Computed values

monoclinic Sr2CeZrO6 [P21/c] by derived from HSE06, and from the study of self-trapping (r2SCAN, with the carrier's self-interaction removed), with any spin-orbit correction -> computed self-trapped electron level above the VBM (any SOC correction included in the gap) 2.62 eV